[r2SCAN, from the Fermi surface] Au2BaSb2 (space group #129): average unscreened plasma frequency = 4.22 eV
[r2SCAN, from the Fermi surface] YGe3 (space group Cmcm): average unscreened plasma frequency = 5.18 eV